Calculated properties

Si2(CN2)N2 (space group Aea2), Cr on C's site, in equilibrium with the phases into which the crystal would decompose | r2SCAN with HSE06 band edges | formation energy with Fermi level at valence band top (charge +2): 1.47 eV | formation energy with Fermi level at valence band top (charge +1): 2.04 eV | formation energy with Fermi level at valence band top (charge 0): 4.03 eV | formation energy with Fermi level at valence band top (charge -1): 7.70 eV | formation energy with Fermi level at valence band top (charge -2): 11.90 eV | formation energy with Fermi level at valence band top (charge -3): 17.08 eV
AgInTe2 (space group I-42d), interstitial H, in the growth that favours it most | r2SCAN+rVV10 with HSE06 band edges | formation energy with Fermi level at valence band top (charge +1): 1.19 eV | formation energy with Fermi level at valence band top (charge -1): 2.69 eV
monoclinic HgCu₂SiTe₃Se (space group Cm), Cu vacancy (VCu), in the growth regime where the defect forms most readily | r2SCAN+rVV10 with HSE06 band edges | formation energy with Fermi level at valence band top (charge 0): 0.41 eV | formation energy with Fermi level at valence band top (charge -1): 0.43 eV
monoclinic SrGa₂O₄ (strontium gallate) (space group P2₁), Ga on the Sr site (GaSr), Wyck. 2a, frac. coords. 0.2 0 0.04, most defect-favoring growth limit | r2SCAN with HSE06 band edges | formation energy with Fermi level at valence band top (charge +1): -1.07 eV | formation energy with Fermi level at valence band top (charge 0): 2.26 eV | formation energy with Fermi level at valence band top (charge -1): 5.82 eV